DFT results

compound  symmetry  functional  result
ordered In0.5Ga1.5NAs  Cmm2, orthorhombic  PET-OMAD-S (machine-learned potential)  conventional cell volume (16 atoms) 280.6 Å³
LiCu4In  F-43m, cubic  PET-OMat-S (machine-learned potential)  unit cell volume 342.6 Å³; number of atoms in the cell 24